Y2Pt2BiSb in Pm, No. 6 | r²SCAN | energy above hull 1 meV/atom | cohesive energy 5.33 eV/atom | states at Fermi level 0.003 per eV per atom | unenhanced Sommerfeld coefficient 0.042 mJ/(mol K²) | density 10.17 g/cm³ | formation energy with spin-orbit coupling -1.221 eV/atom
Ba3NiTa2O9 in P-3m1, No. 164 | r2SCAN+U, quasi-harmonic to first order, at constant pressure, with the electrons' part, if any | heat capacity at constant pressure at 300 K by r2SCAN+U 309 J/(mol K)
Ba2PtSbN in P4/mmm, No. 123 | r2SCAN+rVV10 | energy above hull 73 meV/atom | cohesive energy 4.57 eV/atom | states at Fermi level 0.26 per eV per atom | unenhanced Sommerfeld coefficient 3.00 mJ/(mol K²) | density 7.35 g/cm³ | formation energy with spin-orbit coupling -0.931 eV/atom
MgRh6Zn5 in Immm, No. 71 | r²SCAN | energy above hull 0.0 meV/atom | cohesive energy 3.92 eV/atom | states at Fermi level 0.51 per eV per atom | unenhanced Sommerfeld coefficient 14.4 mJ/(mol K²) | density 9.92 g/cm³